Mo-Ir-Ga compound MoIrGa (I4mm)
functional: r2SCAN
ε_2 at 0.5 eV excluding the intraband (Drude) term: 24
ε_2 at 0.75 eV excluding the intraband (Drude) term: 24
ε_2 at 1 eV excluding the intraband (Drude) term: 28
ε_2 at 1.25 eV excluding the intraband (Drude) term: 30
ε_2 at 1.5 eV excluding the intraband (Drude) term: 22
ε_2 at 2 eV excluding the intraband (Drude) term: 32

lithium scandium plutonium sulfide (Li4Sc3PuS8) (R-3m)
functional: r2SCAN
local magnetic moment on Pu: 4.61 μB

Ta-Zn compound TaZn3 (P4/mmm), Zn-site Ga (next to 4 Ta and 8 Zn), site fraction 1/24
functional: BEEF-vdW
mean density of states in a window of roughly ±0.4 eV centred on E_F: 0.297 states/eV per atom

La-Pt-Au compound La2PtAu3 (Pmm2)
functional: r2SCAN
La 5d partial density of states at the Fermi level per eV per La atom: 0.91
La 4f partial density of states at the Fermi level per eV per La atom: 0.11
Pt 5d partial density of states at the Fermi level per eV per Pt atom: 0.16
Au 5d partial density of states at the Fermi level per eV per Au atom: 0.057

Hf2ZrCN2 (C2/m), N-site H, site fraction 1/10
functional: PBEsol
mean density of states in a window of roughly ±0.4 eV centred on E_F: 0.278 states/eV per atom

nickel phosphide (Ni3P2) (C2/m)
functional: r2SCAN
proportion of the positive part of the thermal expansion coefficient α at 300 K cancelled by phonons with Grüneisen parameter γ < 0, from the r2SCAN functional: 0.00 %
orientationally averaged coefficient of linear thermal expansion α_L at 300 K from fully quasiharmonic r²SCAN calculations: 15.4 ppm/°C
thermal mismatch stress per kelvin on silicon (r2SCAN thermal expansion): 3.04 MPa/K

Y2Sc2Ge2N (I4/mmm)
functional: PBEsol
elastic modulus C33: 192.3 GPa
elastic modulus C44: 47.53 GPa
ν_H: 0.229
aggregate compressional wave velocity V_P: 6.024 km s⁻¹
shear sound speed (polycrystalline): 3.571 km s⁻¹
Debye temperature derived from elastic moduli: 438.1 K

Sc2B2C (R-3m), (01-15) facet
functional: r2SCAN
workfunction: 3.65 eV

rubidium calcium hydride (Rb2CaH4) (I4/mmm)
functional: r2SCAN
minimum calcium–hydrogen bond distance d_min: 2.24 Å
minimum rubidium–hydrogen bond distance d_min: 2.91 Å

BaCoAtO6 (P312)
functional: r2SCAN+U
computed energy band gap: 1.43 eV

Tb-Ag-Pb compound TbAgPb (P6_3mc)
functional: r2SCAN
ε_2 at 3 eV excluding the intraband (Drude) term: 15
ε_2 at 5 eV excluding the intraband (Drude) term: 7.4

Ca3Se2Te (P-3m1), at p = 1 GPa
functional: PBEsol
wavenumber of the lowest-lying optical phonon at the Brillouin zone centre (negative if imaginary): 85.72 cm-1
direction-averaged lattice contribution to the thermal conductivity at 300 K: 7.260 W m⁻¹ K⁻¹
lattice thermal conductivity κ_⊥ (normal to c) at 300 K: 7.113 W m⁻¹ K⁻¹
lattice thermal conductivity κ_L along c at 300 K: 7.555 W m⁻¹ K⁻¹
isotopically pure lattice thermal conductivity κ_pure at 300 K, averaged over x, y and z: 7.592 W m⁻¹ K⁻¹

Y6SiSe2S3 (C2/m)
functional: r2SCAN
ρ × λ (worst axis): 22.2 ×10⁻¹⁶ Ω m²

ZnTiBr6 (Fm-3m)
functional: PET-MAD-S 1.6 (machine-learned potential)
ΔE_f: -1.10 eV/atom

YFeBN (P4/nmm)
functional: r2SCAN
minimum boron–nitrogen bond distance d_min: 1.47 Å
minimum iron–boron bond distance d_min: 2.18 Å
minimum yttrium–nitrogen bond distance d_min: 2.38 Å

Mg-Au-In compound MgAu4In (Cmmm)
functional: r2SCAN
g(E_F): 0.29 per eV per atom

sodium magnesium vanadium oxide (NaMgVO4) (Pnma)
functional: r2SCAN+U
net spin moment: 0.00 Bohr magnetons per atom

Hf-Zr-Au compound HfZrAu6 (Pmm2)
functional: r2SCAN
zirconium electric field gradient (V_zz): 1.07 ×10²¹ V/m²
asymmetry parameter of the electric field gradient at Zr: 0.07

RhPSe (Pbca)
functional: r2SCAN
Rh 4d orbital occupancy per atom: 8.2
occupied Rh 4d band center relative to the valence band maximum: -2.91 eV
P 3p orbital occupancy per atom: 3.3
occupied P 3p band center relative to the valence band maximum: -3.94 eV
Se 4p orbital occupancy per atom: 4.3
occupied Se 4p band center relative to the valence band maximum: -3.84 eV

C7H7MnN7O (Cc)
functional: r2SCAN+rVV10
manganese electric field gradient (V_zz): -1.98 ×10²¹ V/m²
asymmetry parameter of the electric field gradient at Mn: 0.79
magnitude of C_Q(Mn): 15.8 MHz
highest-frequency Mn NQR line: 4.33 MHz
oxygen electric field gradient (V_zz): -16.1 ×10²¹ V/m²
asymmetry parameter of the electric field gradient at O: 0.12

barium magnesium silver arsenide (Ba2MgAg3As4) (P-4m2)
functional: r2SCAN
g(E_F): 0.16 per eV per atom

trigonal SrMg2Sb2(0001)/tetragonal BaS3(100) heterojunction
functional: r2SCAN+rVV10 with HSE06 band edges
valence band lineup (SrMg2Sb2 measured from BaS3): 1.38 eV
conduction band lineup (SrMg2Sb2 measured from BaS3): 0.219 eV

niobium germanide (Nb10Ge7) (P-31m)
functional: r2SCAN
volume per atom: 16.7 Å^3/atom

In2Te4S (P-1)
functional: r2SCAN+rVV10
volumetric mass density: 5.55 g/cm^3
energy above the convex hull of competing phases: 35 meV/atom
E_coh per atom: 2.99 eV/atom

P63/mmc K3P(0001) on Pm-3m BaSnO3(100)
functional: r2SCAN+rVV10 with HSE06 band edges
valence band lineup (K3P measured from BaSnO3): 1.56 eV
conduction band lineup (K3P measured from BaSnO3): -0.151 eV

Ta2Ga5Co (C222)
functional: r2SCAN
volumetric mass density: 10.52 g/cm^3
average nearest-neighbor distance ⟨d_NN⟩: 2.639 Å
unit-cell parameter a: 5.304 Å
b: 8.602 Å
lattice parameter c: 5.322 Å
average distance d_avg from Co to the 12 nearest atoms: 2.784 Å

Ru-Ni-Cu compound Ru2NiCu (P4/mmm)
functional: optB88-vdW
mean density of states in a window of roughly ±0.4 eV centred on E_F: 1.241 states/eV per atom

Al4NAs3 (Pmm2)
functional: LDA
mean density of states in a window of roughly ±0.2 eV centred on E_F: 0.036 states/eV per atom

Mn-Ir-Zn-Ga compound MnIrZnGa (F-43m)
functional: r2SCAN
magnitude of the Mn spin magnetic moment with spin-orbit coupling: 3.76 μB
total spin magnetic moment with spin-orbit coupling: 3.75 μB per formula unit

barium strontium tin selenide (BaSrSnSe4) (Ama2)
functional: r2SCAN and r2SCAN+rVV10
largest electronic linear electro-optic coefficient r^el: 3.93 pm/V

scandium titanium sulfide (Sc6TiS8) (Fm-3m)
functional: r2SCAN
elastic constant C11: 227 GPa
elastic constant C12: 30.5 GPa
elastic constant C44: 41.6 GPa

NbSi2C3 (P63mc)
functional: MS-PBEl
ΔE_f: 0.03 eV/atom